Within r2SCAN+rVV10, HfPdSn(100) with a ScN(100) overlayer is found to have a work of separation of 1.09 J/m², a shortest distance across of 2.12 Å and an interface dipole of -0.540 eV.
Within r2SCAN with HSE06 band edges, the PdBi$_{2}$/AlP(001) interface (remark: this method failed its lab check) is found to have an electron barrier of 0.74 eV and a hole barrier of 1.51 eV.
Within r2SCAN, cubic Ti$_{3}$Cu$_{3}$O (Fd$\bar{3}$m) is found to have a colour CIELAB (L*) of 77, a colour CIELAB (a*) of 0.00, a colour CIELAB (b*) of 2 and a colour CIELAB (C*) of 2.
Electrons as charge carriers in orthorhombic SrMgO$_{2}$ (Pnma) was studied in r2SCAN with spin–orbit coupling, where its highest power factor over relaxation time (300 K) equals 2.6 ×10¹⁰ W/(m K² s), its highest power factor over relaxation time (600 K) equals 7.1 ×10¹⁰ W/(m K² s) and its highest power factor over relaxation time (900 K) equals 13 ×10¹⁰ W/(m K² s).
Within r2SCAN, cubic CoMn$_{2}$S$_{4}$ (Fd$\bar{3}$m) is found to have a site moments (Co) of -2.17 μB, a site moments (Mn) of 3.71 μB and a site moments (S) of -0.12 μB.
rhombohedral SrCaNF (R3m) was studied in r2SCAN, where its electron mass (in the ab plane) equals 0.38 m_e and its electron mass (along c) equals 0.50 m_e.
Within r2SCAN, tetragonal CuBO$_{2}$ (I$\bar{4}$2d) (300 K) is found to have a frequency below which heat is carried in 100 nm grains (50%) of 258 cm-1 and a frequency below which heat is carried in 100 nm grains (90%) of 615 cm-1.
Within r2SCAN, tetragonal Ca$_{2}$Zn$_{3}$Ga$_{4}$Sn (P$\bar{4}$m2) is found to have a states at the Fermi level of 0.19 per eV per atom.
tetragonal YMg (P4/nmm) was studied in r2SCAN, where its Curie Weiss temperature equals 34 K.
Within G₀W₀@r2SCAN, trigonal BiIn$_{2}$Te$_{3}$ (P$\bar{3}$m1) (start: r²SCAN) is found to have a lifetime of electrons at 2 eV by G0W0 of 9.1 fs, an inelastic mean free path of electrons at 2 eV by G0W0 of 6.9 nm, a lifetime of holes at 2 eV by G0W0 of 10.0 fs, an inelastic mean free path of holes at 2 eV by G0W0 of 6.4 nm and an inelastic mean free path of electrons at 5 eV by G0W0 of 2.16 nm.
hexagonal Li$_{3}$AgTe (P6$_{3}$/m) was studied in r2SCAN, where its lowest optical phonon at the zone centre (negative if imaginary) equals -61.33 cm⁻¹.
Ca on Zr's site next to F on O's site in monoclinic ZrO2 (P21/c) was studied in r2SCAN (remark: the host may rearrange around Ca_Zr–F_O(+1)), where its metastable transition level above valence band (+1/0) equals 0.63 eV.
Within HSE06 with spin–orbit coupling, free holes in rhombohedral thallium bismuth disulfide (R$\bar{3}$m) is found to have a highest power factor over relaxation time (300 K) of 11 ×10¹⁰ W/(m K² s), a highest power factor over relaxation time (600 K) of 40 ×10¹⁰ W/(m K² s) and a highest power factor over relaxation time (900 K) of 81 ×10¹⁰ W/(m K² s).
a (111)-oriented pyrochlore bismuth ruthenium oxide surface (terminated by 3 O, with O beneath and, on the other side, terminated by 3 O, with BiRu$_{3}$ beneath) was studied in r2SCAN, where its mean surface energy equals 0.94 J/m² and its mean tensile surface stress averaged over directions equals 1.2 N/m.
Within HSE06 with spin–orbit coupling, free holes in rhombohedral CaTi(SO$_{4}$)$_{3}$ (R3c) (remark: The holes are so heavy that they may hop rather than move in bands, which the calculation assumes) is found to have a Seebeck coefficient at 600 K (doping 1e+18 per cm³) of 798 μV/K, a Seebeck coefficient at 600 K (doping 1e+19 per cm³) of 600 μV/K, a Seebeck coefficient at 600 K (doping 1e+20 per cm³) of 401 μV/K and a Seebeck coefficient at 600 K (doping 1e+21 per cm³) of 198 μV/K.
The (103) surface of RaSc2O2 (I4/mmm) was studied in r2SCAN+rVV10, where its surface energy equals 0.75 J/m².
YCrO$_{3}$(100) with a Cu$_{3}$VS$_{4}$(110) overlayer was studied in r2SCAN+rVV10, where its shortest distance across equals 1.86 Å.
hexagonal CaNi$_{2}$Ga (P6$_{3}$/mmc) was studied in PBEsol, where its lowest optical phonon at the zone centre (negative if imaginary) equals 45.42 cm⁻¹, its resistivity from phonons at 300 K (in the basal plane) equals 8.879 μΩ cm, its resistivity from phonons at 300 K (along c) equals 37.11 μΩ cm, its electron-phonon coupling constant λ equals 0.322 and its electrons' mean free path at 300 K equals 8.444 nm.
Within r2SCAN-L, trigonal SrScAg$_{2}$Ga$_{2}$ (P$\bar{3}$m1) (under uniaxial strain of +0.75% in the [0001] direction) is found to have a density of states within about 0.2 eV of the Fermi level of 0.520 states/eV per atom, an energy relative to the unstrained cell of 0.242 meV/atom and a uniaxial stress, positive in tension of 0.627 GPa.
Within r2SCAN+rVV10, CrGeS3 (P21/m) (at 600 K) is found to have a frequency below which heat is carried in 100 nm grains (50%) of 78 cm-1 and a frequency below which heat is carried in 100 nm grains (90%) of 169 cm-1.
Within r2SCAN, Sc2AuGa (P4/mmm) is found to have a mean Bader basin volume (Sc) of 11.6 Å³, a mean Bader basin volume (Au) of 27.6 Å³ and a mean Bader basin volume (Ga) of 25.8 Å³.
Within r2SCAN, Ca3Ag3SiP2 (P-62m) is found to have a density of 4.92 g/cm³, an energy above competing phases of 22 meV/atom, a cohesive energy of 3.66 eV/atom and a states at Fermi level of 0.23 per eV per atom.
monoclinic Sr$_{3}$CuMnO$_{6}$ (C2/c) was studied in r2SCAN+U, where its distance to the next valence band of its spin equals 0.24 eV.
Within r2SCAN shifted to the HSE06 gap, Mg2PuN3 (Pnma) is found to have a refractive index at 589 nm (along a) of 2.93, a refractive index at 589 nm (along b) of 2.94 and a refractive index at 589 nm (along c) of 2.94.